DFT results

r²SCAN with HSE06 band edges predicts that a K substitutional on Ba (K$_\text{Ba}$) in Au$_{2}$BaO$_{8}$Sr$_{4}$ (I4/mmm) (remark: further charges may be stable) has a transition level above valence band (0/-1) of 0.58 eV and a transition level below conduction band (0/-1) of 2.44 eV.
DFT-HSE06 predicts that interstitial H (H$_\text{i}$) in CuSTeY (P2$_{1}$/c) (remark: further charges may be stable) has a transition level above valence band (+1/-1) of 0.51 eV and a transition level below conduction band (+1/-1) of 0.62 eV.
DFT-r2SCAN predicts that the Si–Zr complex (Si$_\text{Al}$–Zr$_\text{Al}$) in α-alumina (R$\bar{3}$c) has a transition level above valence band (+2/0) of 4.62 eV and a transition level above valence band (0/-2) of 6.63 eV.
r²SCAN with HSE06 band edges predicts that a Si substitutional on B (Si$_\text{B}$) in lithium orthothioborate (Pnma) has a transition level above valence band (+1/0) of 1.97 eV, a transition level below conduction band (+1/0) of 2.17 eV, a transition level above valence band (0/-1) of 2.84 eV and a transition level below conduction band (0/-1) of 1.29 eV.
DFT-HSE06 predicts that interstitial Ga in chalcopyrite CuGaS2 (I-42d) has a transition level above valence band (+1/-1) of 1.73 eV and a transition level below conduction band (+1/-1) of 0.41 eV.
DD-RSH-CAM gives interstitial Cs (Cs$_\text{i}$) in CdCsO$_{9}$P$_{3}$ (Pnma) (remark: further charges may be stable) a transition level above valence band (+1/0) of 8.49 eV and a transition level below conduction band (+1/0) of 1.07 eV.
r²SCAN+rVV10 with HSE06 band edges gives interstitial Mo (Mo$_\text{i}$) in 2H-molybdenum disulfide (remark: further charges may be stable) a transition level above valence band (-1/-2) of 1.40 eV and a transition level below conduction band (-1/-2) of 0.07 eV.
r²SCAN+rVV10 with HSE06 band edges gives F on Se's site in CdZn4Te4Se (Imm2) a transition level above valence band (+1/-1) of 1.13 eV and a transition level below conduction band (+1/-1) of 0.90 eV.
r²SCAN+rVV10 with HSE06 band edges gives Te on Cd's site in MgCdTe2 (Pmc21) a transition level above valence band (+2/+1) of 0.29 eV, a transition level below conduction band (+2/+1) of 2.13 eV, a transition level above valence band (+1/0) of 0.60 eV, a transition level below conduction band (+1/0) of 1.81 eV, a transition level above valence band (0/-2) of 1.58 eV and a transition level below conduction band (0/-2) of 0.83 eV.
DFT-HSE06 predicts that C on O's site in amorphous ZrO2 (mean over sites) (remark: this method failed its lab check; a learned potential made the glass) has a transition level above valence band (+2/-2) of 3.17 eV and a transition level below conduction band (+2/-2) of 2.04 eV.
r²SCAN+rVV10 with HSE06 band edges predicts that a vacancy on the Tb sublattice (V$_\text{Tb}$) in CsSe$_{3}$TbZn (Cmcm) (remark: further charges may be stable; 4f levels left out) has a transition level above valence band (+1/-1) of 0.75 eV, a transition level below conduction band (+1/-1) of 2.24 eV, a transition level above valence band (-2/-3) of 1.64 eV and a transition level below conduction band (-2/-3) of 1.35 eV.
DFT-HSE06 gives V on La's site in rhombohedral LaOF (R-3m) a transition level above valence band (-1/-2) of 4.97 eV, a transition level below conduction band (-1/-2) of 0.88 eV, a transition level above valence band (-2/-3) of 5.60 eV and a transition level below conduction band (-2/-3) of 0.25 eV.
r²SCAN with HSE06 band edges gives a Cd substitutional on K (Cd$_\text{K}$) in rock-salt potassium hydride (remark: further charges may be stable) a transition level above valence band (+1/-1) of 2.97 eV and a transition level below conduction band (+1/-1) of 1.53 eV.
r²SCAN with HSE06 band edges predicts that O vacancy in CaMg(AsO4)F (C2/c) (site 8f at 0.18 0.44 0.92) (remark: further charges may be stable) has a transition level above valence band (+2/0) of 2.68 eV and a transition level below conduction band (+2/0) of 3.63 eV.
DD-RSH-CAM predicts that a Nb substitutional on W (Nb$_\text{W}$) in tristrontium tungstate (R$\bar{3}$) (Wyckoff position 3b at (0, 0, 0.5)) (remark: further charges may be stable) has a transition level above valence band (+1/-1) of 2.33 eV and a transition level below conduction band (+1/-1) of 4.03 eV.
DD-RSH-CAM gives Mo on Ti's site in Pb2ZrTiO6 (R3m) a transition level above valence band (+2/+1) of 2.20 eV, a transition level below conduction band (+2/+1) of 2.16 eV, a transition level above valence band (+1/0) of 2.57 eV, a transition level below conduction band (+1/0) of 1.78 eV, a transition level above valence band (0/-1) of 2.73 eV and a transition level below conduction band (0/-1) of 1.63 eV.
DFT-r2SCAN gives O on the N site (O$_\text{N}$) in a-Hf$_{2}$Si$_{2}$N$_{2}$O$_{5}$ (site average) (remark: the same calculation in HSE06 failed its lab check in oxides; a learned potential made the glass) a transition level above valence band (+1/0) of 2.88 eV, a transition level above valence band (0/-1) of 3.02 eV and a transition level above valence band (+1/-1) of 2.95 eV.
DFT-HSE06 predicts that an O substitutional on Bi (O$_\text{Bi}$) in antiperovskite BiMg$_{3}$N has a transition level above valence band (+1/0) of 1.04 eV, a transition level below conduction band (+1/0) of 0.23 eV, a transition level above valence band (0/-1) of 1.25 eV and a transition level below conduction band (0/-1) of 0.01 eV.
DFT-HSE06 predicts that C on As's site in Ga4As3P (P-43m) has a transition level above valence band (0/-1) of 0.04 eV and a transition level below conduction band (0/-1) of 1.63 eV.
DD-RSH-CAM predicts that a vacancy on the N sublattice (V$_\text{N}$) in MgN$_{5}$O$_{2}$P$_{3}$Sr (P2$_{1}$/c) (4e (0.32, 0.02, 0.7)) (remark: further charges may be stable) has a transition level above valence band (-2/-3) of 6.72 eV and a transition level below conduction band (-2/-3) of 0.22 eV.
DD-RSH-CAM gives a N substitutional on O (N$_\text{O}$) in B$_{2}$CaO$_{6}$Si (R$\bar{3}$) a transition level above valence band (+1/0) of 2.81 eV, a transition level below conduction band (+1/0) of 7.45 eV, a transition level above valence band (0/-1) of 5.20 eV and a transition level below conduction band (0/-1) of 5.07 eV.
DD-RSH-CAM gives a Li substitutional on Sr (Li$_\text{Sr}$) in B$_{6}$HfO$_{18}$Sr$_{7}$ (R$\bar{3}$) (18f site at (0.04, 0.46, 0.32)) (remark: further charges may be stable) a transition level above valence band (0/-1) of 2.54 eV and a transition level below conduction band (0/-1) of 5.75 eV.
DFT-HSE06 gives a P substitutional on S (P$_\text{S}$) in hexagonal gallium(III) sulfide (Wyckoff site 6a, x = 0.0, y = 0.35, z = 0.87) a transition level above valence band (+1/0) of 0.36 eV, a transition level below conduction band (+1/0) of 2.57 eV, a transition level above valence band (0/-1) of 0.78 eV and a transition level below conduction band (0/-1) of 2.14 eV.
DFT-HSE06 gives interstitial N (N$_\text{i}$) in β-lithium boron nitride a transition level above valence band (+1/0) of 0.49 eV, a transition level below conduction band (+1/0) of 4.21 eV, a transition level above valence band (0/-1) of 2.31 eV, a transition level below conduction band (0/-1) of 2.39 eV, a transition level above valence band (-1/-3) of 3.03 eV and a transition level below conduction band (-1/-3) of 1.67 eV.
r²SCAN+rVV10 with HSE06 band edges predicts that Ce on Tb's site in Rb2TbScTe4 (P2/m) (remark: 4f levels left out) has a transition level above valence band (+1/0) of 0.25 eV and a transition level below conduction band (+1/0) of 1.46 eV.
DD-RSH-CAM gives P vacancy in ZnSiAsP (Cc) a transition level above valence band (+1/0) of 0.87 eV, a transition level below conduction band (+1/0) of 0.97 eV, a transition level above valence band (0/-1) of 0.96 eV and a transition level below conduction band (0/-1) of 0.88 eV.
DFT-HSE06 gives a N substitutional on Se (N$_\text{Se}$) in AgAlMg$_{2}$Se$_{4}$ (I$\bar{4}$2m) (remark: further charges may be stable) a transition level above valence band (0/-1) of 0.46 eV and a transition level below conduction band (0/-1) of 2.45 eV.
DFT-HSE06 gives a Zr substitutional on Bi (Zr$_\text{Bi}$) in ε-bismuth oxide (Pccn) a transition level above valence band (+1/0) of 3.26 eV and a transition level below conduction band (+1/0) of 0.01 eV.
r²SCAN with HSE06 band edges gives Rb on Li's site in Rb2Li2SiO4 (P-1) (site 2i at 0.2 0.59 0.42) a transition level above valence band (+1/0) of 1.28 eV and a transition level below conduction band (+1/0) of 4.45 eV.
DFT-HSE06 gives interstitial vanadium in brannerite-type zinc metavanadate (C2/m) (remark: further charges may be stable) a transition level above valence band (+5/+4) of 1.47 eV, a transition level below conduction band (+5/+4) of 2.35 eV, a transition level above valence band (+4/+3) of 1.67 eV, a transition level below conduction band (+4/+3) of 2.14 eV, a transition level above valence band (+3/+2) of 1.76 eV and a transition level below conduction band (+3/+2) of 2.06 eV.
DFT-HSE06 gives a Ta substitutional on U (Ta$_\text{U}$) in potassium uranate (I4/mmm) a transition level above valence band (+1/0) of 1.56 eV, a transition level below conduction band (+1/0) of 2.36 eV, a transition level above valence band (0/-1) of 1.57 eV and a transition level below conduction band (0/-1) of 2.34 eV.
r²SCAN with HSE06 band edges predicts that a F substitutional on O (F$_\text{O}$) in ordered Mg$_{0.25}$Zn$_{0.75}$O (Cm) (Wyckoff site 2a, x = 0.56, y = 0, z = 0.22) has a transition level above valence band (+1/0) of 3.02 eV and a transition level below conduction band (+1/0) of 0.05 eV.